Simulation summary

Cu₂UO₂(AsO₄)₂ (space group C2/m)
functional: r2SCAN+U
magnetization M: 0.00 μB per atom

Co-Au-Ag compound CoAuAg₂ (space group R3m)
functional: HSEsol
magnetization M: 0.49 μB per atom

vanadium tantalum niobium oxide V₂TaNbO₈ (space group Cmm2), spins alternating (110) planes
functional: r2SCAN+rVV10
magnetization M: 0.00 μB per atom

Mg₁₅MnSi₈O₃₂ (space group R-3m)
functional: r2SCAN0
remark: the magnetic order is undecided
magnetization M: 0.09 μB per atom

ZnCrTe2 (space group I-42d)
functional: r2SCAN+rVV10
magnetization M: 1.00 μB per atom

scandium chromium carbide ScCr₂C₂ (space group Fddd)
functional: r²SCAN
magnetization M: 0.00 μB per atom

Ca-In-Ga compound Ca₈In₂Ga (space group C2/m)
functional: r²SCAN
magnetization M: 0.08 μB per atom

barium sulfide Ba₆S₅ (space group C2/m)
functional: r2SCAN+rVV10
magnetization M: 0.08 μB per atom